Computed values

Compound; Symmetry; Case; Method; Remark; Result
Ca3Mg2Al7; -; (100) film, around 14 Å in thickness, indices relative to the ordered structure's axes, outermost Al exchanged for Cd; LDA; doubtful: a label or description may not fit the structure that was computed; DOS near EF (about ±0.2 eV) 0.478 states/eV per atom
Zn5Cu4; I4/mmm; 8 GPa; r2SCAN+D3(BJ); -; DOS near EF (about ±0.2 eV) 0.194 states/eV per atom
MoCo5Si4; P4/mmm; in the unit cell of MoRu5Si4; r2SCAN; -; "DOS near EF (about ±0.2 eV) 0.343 states/eV per atom; spin polarisation of the electronic states near the Fermi level 19.81 %; largest on-site spin moment 1.118 μB"
In4GaTe4Se; Imm2; (100) surface, 4.3 Å film; PBEsol; -; DOS near EF (about ±0.2 eV) 0.451 states/eV per atom